tetragonal MnCu₅Sn₂ [P4/mmm, tetragonal] / r²SCAN / N(EF) with SOC: 0.28 per eV per atom
orthorhombic Pd₃Au [Pmmn, orthorhombic] / r²SCAN / N(EF) with SOC: 1.27 per eV per atom
LaAgSb2 [P4/nmm] / r2SCAN+rVV10 / N(EF) with SOC: 0.16 per eV per atom
CaHfBi2 [R3m] / r2SCAN+rVV10 / N(EF) with SOC: 0.28 per eV per atom
orthorhombic NbVW₆ [Cmmm, orthorhombic] / r²SCAN / N(EF) with SOC: 0.36 per eV per atom / E_coh with spin-orbit coupling: 7.12 eV atom⁻¹
tetragonal Zr₅TaRu₄ [P4/mmm, tetragonal] / r²SCAN / N(EF) with SOC: 0.43 per eV per atom / E_coh with spin-orbit coupling: 6.53 eV atom⁻¹
tetragonal Hf₂CN [P4/mmm, tetragonal] / r²SCAN / N(EF) with SOC: 0.21 per eV per atom / E_coh with spin-orbit coupling: 7.66 eV atom⁻¹
Ca2YAu6 [C2/m] / r²SCAN / N(EF) with SOC: 0.38 per eV per atom
tetragonal V₃RhAu [I4mm, tetragonal] / r²SCAN / N(EF) with SOC: 0.83 per eV per atom
Ca3Ir4Ga7 [C2/m] / r²SCAN / N(EF) with SOC: 0.41 per eV per atom
orthorhombic TiNbPt₂ [Cmmm, orthorhombic] / r²SCAN / N(EF) with SOC: 0.56 per eV per atom / E_coh with spin-orbit coupling: 6.14 eV atom⁻¹
orthorhombic Ca₃Pt₃Cu [Cmcm, orthorhombic] / r²SCAN / N(EF) with SOC: 0.40 per eV per atom / E_coh with spin-orbit coupling: 4.47 eV atom⁻¹
orthorhombic Pd₂Cu₃Au₃ [Immm, orthorhombic] / r²SCAN / N(EF) with SOC: 0.40 per eV per atom
tetragonal Sr₂Cu₃AuSb₄ [P4̄m2, tetragonal] / r²SCAN / N(EF) with SOC: 0.32 per eV per atom
tetragonal Ga₅AlSn [P4/mmm, tetragonal] / r²SCAN / N(EF) with SOC: 0.38 per eV per atom
rhombohedral ordered Zr₀.₂₅Ti₀.₇₅Te₂ [R3̄m, rhombohedral] / r2SCAN+rVV10 / N(EF) with SOC: 0.37 per eV per atom
monoclinic Ni₃Co₂Te₈ [C2/m, monoclinic] / r²SCAN / N(EF) with SOC: 0.50 per eV per atom
tetragonal HfTi₂Al [P4/mmm, tetragonal] / r²SCAN / N(EF) with SOC: 0.86 per eV per atom / E_coh with spin-orbit coupling: 4.98 eV atom⁻¹
Au2SnTe [P21/m] / r2SCAN+rVV10 / N(EF) with SOC: 0.27 per eV per atom
RhIr2Si2 [P-3m1] / r²SCAN / N(EF) with SOC: 0.19 per eV per atom / E_coh with spin-orbit coupling: 6.20 eV atom⁻¹
tetragonal CaPtCuSi₂ [I4̄m2, tetragonal] / r²SCAN / N(EF) with SOC: 0.42 per eV per atom / E_coh with spin-orbit coupling: 4.79 eV atom⁻¹
rhombohedral TlBiSeS [R3m, rhombohedral] / r2SCAN+rVV10 / N(EF) with SOC: 0.00 per eV per atom
rhombohedral Y₃MnIr₈ [R3m, rhombohedral] / r²SCAN / N(EF) with SOC: 0.83 per eV per atom / E_coh with spin-orbit coupling: 6.24 eV atom⁻¹
La2Pt6P3 [I41/amd] / r²SCAN / N(EF) with SOC: 0.48 per eV per atom / E_coh with spin-orbit coupling: 5.51 eV atom⁻¹